Q: What does r2SCAN+rVV10 give for TlUSe3 [C2/m]?
A: The main component V_zz of the EFG tensor at Tl is 11.5 ×10²¹ V/m² and the asymmetry parameter of the electric field gradient at Tl is 0.67.

Task: estimate the r²SCAN result for tetragonal MgPd14Al [P4/mmm].
Answer: main component V_zz of the EFG tensor at Mg -0.13 ×10²¹ V/m², asymmetry parameter of the electric field gradient at Mg 0.00, Mg quadrupolar coupling constant C_Q (absolute value) 0.604 MHz, position of the highest-frequency peak in the magnesium NQR spectrum 0.181 MHz, main component V_zz of the EFG tensor at Al -0.37 ×10²¹ V/m² and asymmetry parameter of the electric field gradient at Al 0.00

Task: estimate the r²SCAN result for tetragonal SmNi4Sn2 [I4/mcm].
Answer: main component V_zz of the EFG tensor at Ni -1.92 ×10²¹ V/m², asymmetry parameter of the electric field gradient at Ni 0.04, Ni quadrupolar coupling constant C_Q (absolute value) 7.52 MHz, position of the highest-frequency peak in the nickel NQR spectrum 3.76 MHz, main component V_zz of the EFG tensor at Sn 9.94 ×10²¹ V/m² and asymmetry parameter of the electric field gradient at Sn 0.26

Q: What does r²SCAN give for CeNbO4I [C2/m]?
A: The main component V_zz of the EFG tensor at Nb is 11.7 ×10²¹ V/m², the asymmetry parameter of the electric field gradient at Nb is 1, the Nb quadrupolar coupling constant C_Q (absolute value) is 90.3 MHz, the position of the highest-frequency peak in the niobium NQR spectrum is 13.8 MHz, the main component V_zz of the EFG tensor at I is 55.5 ×10²¹ V/m² and the asymmetry parameter of the electric field gradient at I is 0.44.

Task: estimate the r²SCAN result for FrK2Yb(PO4)2 [P-3m1].
Answer: main component V_zz of the EFG tensor at P -2.48 ×10²¹ V/m² and asymmetry parameter of the electric field gradient at P 0.00

Task: estimate the r²SCAN result for monoclinic Ti2V2Al [C2/m].
Answer: main component V_zz of the EFG tensor at Ti 1.90 ×10²¹ V/m², asymmetry parameter of the electric field gradient at Ti 0.46, Ti quadrupolar coupling constant C_Q (absolute value) 11.3 MHz, position of the highest-frequency peak in the titanium NQR spectrum 2.38 MHz, main component V_zz of the EFG tensor at V 2.50 ×10²¹ V/m² and asymmetry parameter of the electric field gradient at V 0.03

Task: estimate the r²SCAN result for rhombohedral Ag3Bi3AlS8 [R-3m].
Answer: main component V_zz of the EFG tensor at Ag -1.03 ×10²¹ V/m², asymmetry parameter of the electric field gradient at Ag 0.11, main component V_zz of the EFG tensor at Bi 5.79 ×10²¹ V/m², asymmetry parameter of the electric field gradient at Bi 0.57, Bi quadrupolar coupling constant C_Q (absolute value) 59.1 MHz and position of the highest-frequency peak in the bismuth NQR spectrum 9.59 MHz

Task: estimate the r²SCAN result for monoclinic BaGaB4O8(OH)·H2O [C2/c].
Answer: main component V_zz of the EFG tensor at Ba 9.84 ×10²¹ V/m², asymmetry parameter of the electric field gradient at Ba 0.60, Ba quadrupolar coupling constant C_Q (absolute value) 56.1 MHz, position of the highest-frequency peak in the barium NQR spectrum 29.7 MHz, main component V_zz of the EFG tensor at Ga -2.16 ×10²¹ V/m² and asymmetry parameter of the electric field gradient at Ga 0.48

Task: estimate the r²SCAN result for tetragonal HfZrNbAu [P4mm].
Answer: main component V_zz of the EFG tensor at Hf 8.65 ×10²¹ V/m², asymmetry parameter of the electric field gradient at Hf 0.00, Hf quadrupolar coupling constant C_Q (absolute value) 705 MHz, position of the highest-frequency peak in the hafnium NQR spectrum 151 MHz, main component V_zz of the EFG tensor at Zr 3.60 ×10²¹ V/m² and asymmetry parameter of the electric field gradient at Zr 0.00

Task: estimate the r²SCAN result for cubic Cd4Be3Si3O12Te [P-43n].
Answer: main component V_zz of the EFG tensor at Si 0.46 ×10²¹ V/m², asymmetry parameter of the electric field gradient at Si 0.00, main component V_zz of the EFG tensor at O -5.22 ×10²¹ V/m², asymmetry parameter of the electric field gradient at O 0.76, O quadrupolar coupling constant C_Q (absolute value) 3.23 MHz and position of the highest-frequency peak in the oxygen NQR spectrum 0.889 MHz

Task: estimate the r2SCAN+rVV10 result for tetragonal Ag2BeCl4 [I-42m].
Answer: main component V_zz of the EFG tensor at Ag -5.89 ×10²¹ V/m², asymmetry parameter of the electric field gradient at Ag 0.57, main component V_zz of the EFG tensor at Be 0.00 ×10²¹ V/m², main component V_zz of the EFG tensor at Cl -7.08 ×10²¹ V/m², asymmetry parameter of the electric field gradient at Cl 0.36 and Cl quadrupolar coupling constant C_Q (absolute value) 14.0 MHz

Q: What does r2SCAN+rVV10 give for orthorhombic BiSeBr [Pnma]?
A: The main component V_zz of the EFG tensor at Br is -17.5 ×10²¹ V/m², the asymmetry parameter of the electric field gradient at Br is 0.42, the Br quadrupolar coupling constant C_Q (absolute value) is 130 MHz and the position of the highest-frequency peak in the bromine NQR spectrum is 67.1 MHz.

Q: What does r²SCAN give for YSc2Au2 [P4/mbm]?
A: The main component V_zz of the EFG tensor at Y is 9.19 ×10²¹ V/m², the asymmetry parameter of the electric field gradient at Y is 0.00, the main component V_zz of the EFG tensor at Sc is 2.45 ×10²¹ V/m², the asymmetry parameter of the electric field gradient at Sc is 0.80, the Sc quadrupolar coupling constant C_Q (absolute value) is 13.0 MHz and the position of the highest-frequency peak in the scandium NQR spectrum is 2.60 MHz.

Q: What does r²SCAN give for tetragonal Pd7AgGa2 [I4/mmm]?
A: The main component V_zz of the EFG tensor at Ag is 0.57 ×10²¹ V/m², the asymmetry parameter of the electric field gradient at Ag is 0.00, the main component V_zz of the EFG tensor at Ga is -0.15 ×10²¹ V/m², the asymmetry parameter of the electric field gradient at Ga is 0.00, the Ga quadrupolar coupling constant C_Q (absolute value) is 0.618 MHz and the position of the highest-frequency peak in the gallium NQR spectrum is 0.309 MHz.

Task: estimate the r²SCAN result for monoclinic Ca2RhRuO6 [P21/c].
Answer: main component V_zz of the EFG tensor at Ru -2.10 ×10²¹ V/m², asymmetry parameter of the electric field gradient at Ru 0.42, Ru quadrupolar coupling constant C_Q (absolute value) 23.4 MHz and position of the highest-frequency peak in the ruthenium NQR spectrum 6.78 MHz

Q: What does r2SCAN+rVV10 give for triclinic TlPa2Cl8 [P-1]?
A: The main component V_zz of the EFG tensor at Tl is -5.24 ×10²¹ V/m² and the asymmetry parameter of the electric field gradient at Tl is 0.41.

Task: estimate the r²SCAN result for hexagonal Y2Co3Al [P63/mmc].
Answer: main component V_zz of the EFG tensor at Y -0.34 ×10²¹ V/m², asymmetry parameter of the electric field gradient at Y 0.00, main component V_zz of the EFG tensor at Co 1.55 ×10²¹ V/m², asymmetry parameter of the electric field gradient at Co 0.01, Co quadrupolar coupling constant C_Q (absolute value) 15.8 MHz and position of the highest-frequency peak in the cobalt NQR spectrum 3.38 MHz

Task: estimate the r²SCAN result for tetragonal Fe4Pt5Al [P4/mmm].
Answer: main component V_zz of the EFG tensor at Al -0.87 ×10²¹ V/m², asymmetry parameter of the electric field gradient at Al 0.00, Al quadrupolar coupling constant C_Q (absolute value) 3.09 MHz and position of the highest-frequency peak in the aluminum NQR spectrum 0.927 MHz

Task: estimate the r²SCAN result for YW2Si2 [I4/mmm].
Answer: main component V_zz of the EFG tensor at Y -6.07 ×10²¹ V/m², asymmetry parameter of the electric field gradient at Y 0.00, main component V_zz of the EFG tensor at W 12.9 ×10²¹ V/m², asymmetry parameter of the electric field gradient at W 0.00, main component V_zz of the EFG tensor at Si 1.28 ×10²¹ V/m² and asymmetry parameter of the electric field gradient at Si 0.00

Q: What does r²SCAN give for rhombohedral AgSbSe2 [R-3m]?
A: The main component V_zz of the EFG tensor at Ag is 0.25 ×10²¹ V/m², the asymmetry parameter of the electric field gradient at Ag is 0.00, the main component V_zz of the EFG tensor at Sb is 0.37 ×10²¹ V/m², the asymmetry parameter of the electric field gradient at Sb is 0.00, the Sb quadrupolar coupling constant C_Q (absolute value) is 4.87 MHz and the position of the highest-frequency peak in the antimony NQR spectrum is 1.46 MHz.

Q: What does r²SCAN give for hexagonal MoPdP2 [P63/mmc]?
A: The main component V_zz of the EFG tensor at Mo is 0.31 ×10²¹ V/m², the asymmetry parameter of the electric field gradient at Mo is 0.00, the Mo quadrupolar coupling constant C_Q (absolute value) is 0.166 MHz, the position of the highest-frequency peak in the molybdenum NQR spectrum is 0.050 MHz, the main component V_zz of the EFG tensor at P is 2.22 ×10²¹ V/m² and the asymmetry parameter of the electric field gradient at P is 0.00.

Task: estimate the r2SCAN+U+rVV10 result for rhombohedral Ag2MnCl6 [R-3].
Answer: main component V_zz of the EFG tensor at Ag 7.35 ×10²¹ V/m², asymmetry parameter of the electric field gradient at Ag 0.00, main component V_zz of the EFG tensor at Mn 0.087 ×10²¹ V/m², asymmetry parameter of the electric field gradient at Mn 0.00, Mn quadrupolar coupling constant C_Q (absolute value) 0.693 MHz and position of the highest-frequency peak in the manganese NQR spectrum 0.208 MHz

Q: What does r²SCAN give for La2Al3 [Fdd2]?
A: The main component V_zz of the EFG tensor at La is 4.88 ×10²¹ V/m², the asymmetry parameter of the electric field gradient at La is 0.65, the La quadrupolar coupling constant C_Q (absolute value) is 24.3 MHz and the position of the highest-frequency peak in the lanthanum NQR spectrum is 4.98 MHz.

Q: What does r2SCAN+rVV10 give for orthorhombic BaMgTe2 [Pnma]?
A: The main component V_zz of the EFG tensor at Ba is 3.44 ×10²¹ V/m², the asymmetry parameter of the electric field gradient at Ba is 0.88, the Ba quadrupolar coupling constant C_Q (absolute value) is 19.6 MHz, the position of the highest-frequency peak in the barium NQR spectrum is 11.0 MHz, the main component V_zz of the EFG tensor at Mg is 1.09 ×10²¹ V/m² and the asymmetry parameter of the electric field gradient at Mg is 0.81.

Q: What does r²SCAN give for monoclinic GdAu2O4 [C2/c]?
A: The main component V_zz of the EFG tensor at Gd is -2.64 ×10²¹ V/m², the asymmetry parameter of the electric field gradient at Gd is 0.48, the Gd quadrupolar coupling constant C_Q (absolute value) is 81.0 MHz and the position of the highest-frequency peak in the gadolinium NQR spectrum is 42.0 MHz.

Q: What does r²SCAN give for monoclinic Cs2S2O3·H2O [C2/m]?
A: The main component V_zz of the EFG tensor at H is 3.69 ×10²¹ V/m², the asymmetry parameter of the electric field gradient at H is 0.14, the H quadrupolar coupling constant C_Q (absolute value) is 0.255 MHz and the position of the highest-frequency peak in the hydrogen NQR spectrum is 0.200 MHz.

Task: estimate the r²SCAN result for tetragonal La2Zn5Al3 [P-4m2].
Answer: main component V_zz of the EFG tensor at La 5.83 ×10²¹ V/m², asymmetry parameter of the electric field gradient at La 0.20, La quadrupolar coupling constant C_Q (absolute value) 29.1 MHz and position of the highest-frequency peak in the lanthanum NQR spectrum 6.20 MHz

Task: estimate the r²SCAN result for hexagonal TiPdGe [P-62m].
Answer: main component V_zz of the EFG tensor at Ti 0.80 ×10²¹ V/m², asymmetry parameter of the electric field gradient at Ti 0.95, Ti quadrupolar coupling constant C_Q (absolute value) 4.78 MHz, position of the highest-frequency peak in the titanium NQR spectrum 0.925 MHz, main component V_zz of the EFG tensor at Pd -3.19 ×10²¹ V/m² and asymmetry parameter of the electric field gradient at Pd 0.54

Q: What does r2SCAN+U give for monoclinic FeMoF5 [C2/c]?
A: The main component V_zz of the EFG tensor at Fe is 13.1 ×10²¹ V/m², the asymmetry parameter of the electric field gradient at Fe is 0.22, the main component V_zz of the EFG tensor at Mo is 4.02 ×10²¹ V/m², the asymmetry parameter of the electric field gradient at Mo is 0.50, the Mo quadrupolar coupling constant C_Q (absolute value) is 2.14 MHz and the position of the highest-frequency peak in the molybdenum NQR spectrum is 0.615 MHz.

Q: What does r2SCAN+U give for monoclinic SrCoSeO6 [C2]?
A: The main component V_zz of the EFG tensor at Sr is -8.48 ×10²¹ V/m², the asymmetry parameter of the electric field gradient at Sr is 0.05, the Sr quadrupolar coupling constant C_Q (absolute value) is 62.6 MHz, the position of the highest-frequency peak in the strontium NQR spectrum is 10.4 MHz, the main component V_zz of the EFG tensor at Co is -14.4 ×10²¹ V/m² and the asymmetry parameter of the electric field gradient at Co is 0.36.

Task: estimate the r2SCAN+U+rVV10 result for Rb2CrI2Cl2 [Cmce].
Answer: main component V_zz of the EFG tensor at Rb 1.04 ×10²¹ V/m², asymmetry parameter of the electric field gradient at Rb 0.00, Rb quadrupolar coupling constant C_Q (absolute value) 3.36 MHz, position of the highest-frequency peak in the rubidium NQR spectrum 1.68 MHz, main component V_zz of the EFG tensor at Cr -4.15 ×10²¹ V/m² and asymmetry parameter of the electric field gradient at Cr 0.22

Task: estimate the r2SCAN+rVV10 result for triclinic C13H13F2NO5 [P-1].
Answer: main component V_zz of the EFG tensor at N -2.42 ×10²¹ V/m², asymmetry parameter of the electric field gradient at N 0.21, N quadrupolar coupling constant C_Q (absolute value) 1.20 MHz and position of the highest-frequency peak in the nitrogen NQR spectrum 0.961 MHz